amorphous Si-H-B (16 at.% H and 11 at.% B, balance Si, ρ = 2.262 g/cm³); r²SCAN+rVV10 (remark: a learned potential made the glass); P 1.4 GPa
amorphous Si59H34C7 at 2.000 g/cm³; r²SCAN+rVV10 (remark: a learned potential made the glass; the alloy has partly unmixed); P 2.0 GPa